formula, space group, measured, method, incompressibility [GPa]
Rb2GeTeO6, Imma, -, r²SCAN, 129
YCrSi2, Cmcm, -, r²SCAN, 99
SrCa3Sn4O12, Pm, -, r²SCAN, 165
CuGaTeS, Cc, -, r²SCAN, 67
La4Al3O10, I4/mmm, -, r2SCAN+rVV10, 200
Zr3CBi, Cmcm, -, r²SCAN, 125
manganese borohydride, I41/acd, -, r²SCAN, 30
Cd2HgSe2Te, Cm, -, PET-OMAD-S (machine-learned potential), 46
LiPd2Sn, Fm-3m, -, r²SCAN, 120
Y3CoGa3Si2, P-62m, -, r²SCAN, 92
Sc3Zn2Al4, C2/m, -, r²SCAN, 88
Ag3AsSe4, Pmn21, -, r²SCAN, 35
CoTa2F12, P-1, -, r2SCAN+U+rVV10, 25
Y2GeO2, I4/mmm, -, r²SCAN, 72
V2ZnN, P63/mmc, -, r²SCAN, 170
YMg4Cu, Cmmm, -, r²SCAN, 49
WAl5, P6322, -, r²SCAN, 140
SrAu2P4, Fddd, -, r²SCAN, 48
Fe3V(PO4)4, Pm, -, r2SCAN+U, 62
VNb2, Cmmm, -, GGA-PBEsol, 182
CaPtO3, Cmcm, -, r²SCAN, 170
Ta3V8W, P3m1, -, r²SCAN, 220
Ba2Mn3GaAs4, C222, -, r²SCAN, 47
Ca2Y2Pt3, R-3m, -, r²SCAN, 72
ScZrN2, R-3m, -, r²SCAN, 237
CaMg5Au6, P2/m, -, r²SCAN, 82
La3Mg2Al7, R-3m, -, r²SCAN, 67
Ga2SiTe, I-42d, -, r2SCAN+rVV10, 59
AgAuAs2Te2, C2, -, r2SCAN+rVV10, 31
Cu3InRh2O6, C2/m, -, PET-OMAD-S (machine-learned potential), 159
PdAuSb2, P-3m1, -, r²SCAN, 99
B2 thorium monoantimonide, -, "bulk modulus 99 GPa (8-coordinate, high-pressure phase)", r2SCAN+rVV10, 85